Computed values

1. ReCeBa₂O₆ [No. 12]: DFT (r2SCAN) ⟨μ_spin(Re)⟩ including induced moments 2.93 Bohr magnetons
2. LiNaKBr₃ [No. 11]: r²SCAN+SOC energy separation of the spin-split valence bands 0.00 meV, spin-splitting parameter α of the valence band 0.00 eV Å, spin splitting of the conduction band 0.00 meV, k-linear conduction-band spin-splitting coefficient 0.00 eV Å
3. AlPd₅Sc₆ [No. 65], Al 2p core level, reference: aluminium, in space group 225: DFT (r2SCAN) core-level binding energy referenced to the Fermi level 71.71 eV, core-level binding energy shift -0.99 eV, initial-state contribution to the binding energy shift -0.94 eV, screening contribution to the core-level shift -0.05 eV
4. PtCo₅Hf₆ [No. 65]: r²SCAN+SOC magnetic anisotropy constant K 0.48 MJ/m³, magnetocrystalline anisotropy energy 0.12 meV per magnetic atom, magnetocrystalline anisotropy field μ₀H_A 3.3 T, hardness parameter κ 2.13, theoretical maximum energy product 27 kJ/m³, spin magnetization μ₀M 0.37 T
5. GaAgTeSe [No. 9]: r²SCAN+SOC (remark: The undoped crystal's own electrons and holes change the coefficient by 10 μV/K or more up to 10¹⁸ per cm³ at 900 K, and the second set's often at heavier doping and lower temperature too. Those values hang on the gap, and on giving electrons and holes the same relaxation time. r2SCAN usually makes a gap too narrow. HSE06 gives these bands a gap of 1.20 eV) intrinsic thermopower along the most conductive direction at 600 K -370 μV K⁻¹, intrinsic thermopower along the most conductive direction at 900 K -290 μV K⁻¹, S (undoped, second-best conducting axis, 600 K) -443 μV K⁻¹, S (undoped, second-best conducting axis, 900 K) -296 μV K⁻¹, Seebeck coefficient α without doping (third most conductive axis, T = 600 K) -448 μV K⁻¹, Seebeck coefficient α without doping (third most conductive axis, T = 900 K) -308 μV K⁻¹
6. Mg₂BN₂Br [No. 15]: DFT (r2SCAN) n(B 2p) per atom summed over filled states 1.4, mean energy of the filled boron 2p states measured from the valence band edge -3.05 eV, n(N 2p) per atom summed over filled states 4.6, mean energy of the filled nitrogen 2p states measured from the valence band edge -2.22 eV, n(Br 4p) per atom summed over filled states 5.7, mean energy of the filled bromine 4p states measured from the valence band edge -1.95 eV
7. Tl₄AuDy₅ [No. 123]: DFT (r2SCAN) mean atomic volume 26 Å³/atom
8. SnAu₄Mg₃ [No. 229]: DFT (r2SCAN) CIE L* 93, color coordinate a* 2, yellowness (b*) -1, C* (CIELAB color) 2